First-principles data

PBEsol+DMFT gives ScMn$_2$ (space group #227) (using the HoMn$_2$ cell parameters) a linear specific heat coefficient γ of 20.979 mJ/(mol K²). r²SCAN gives Zr$_5$Co (space group #8) a formation energy relative to the convex hull of 86 meV per atom, an atomization energy per atom of 5.55 eV/atom, an electronic density of states at the Fermi level N(E$_F$) of 1.11 per eV per atom, a bare Sommerfeld coefficient of 15.66 mJ/(mol K²) and a ρ of 6.75 g cm⁻³. r²SCAN gives Ca$_3$Mg$_5$Ag (space group #189) a formation energy relative to the convex hull of 80 meV per atom, an atomization energy per atom of 2.06 eV/atom, an electronic density of states at the Fermi level N(E$_F$) of 0.71 per eV per atom, a bare Sommerfeld coefficient of 15.12 mJ/(mol K²) and a ρ of 2.31 g cm⁻³. PBEsol+DMFT gives TiPd$_2$ (space group #69) a linear specific heat coefficient γ of 5.187 mJ/(mol K²). PBEsol+DMFT predicts that PtRh$_5$Al$_6$ (space group #65) has a linear specific heat coefficient γ of 9.59 mJ/(mol K²). r²SCAN gives RuCuZnAl (space group Pmmm) a formation energy relative to the convex hull of 58 meV per atom, an atomization energy per atom of 4.17 eV/atom, an electronic density of states at the Fermi level N(E$_F$) of 0.31 per eV per atom, a bare Sommerfeld coefficient of 2.96 mJ/(mol K²) and a ρ of 8.24 g cm⁻³. r²SCAN predicts that Zr$_2$Pd$_2$Bi (space group #127) has a formation energy relative to the convex hull of 108 meV per atom, an atomization energy per atom of 4.95 eV/atom, an electronic density of states at the Fermi level N(E$_F$) of 0.45 per eV per atom, a bare Sommerfeld coefficient of 5.30 mJ/(mol K²), a ρ of 9.94 g cm⁻³ and a formation enthalpy with spin-orbit coupling of -0.544 eV/atom. r²SCAN gives a-Co$_{55}$Nb$_{20}$Si$_{15}$Hf$_{10}$ (remark: a learned potential made the glass) a lattice vibrational entropy at 300 K of 3.64 k_B per atom and a ZPE of 36.9 meV per atom.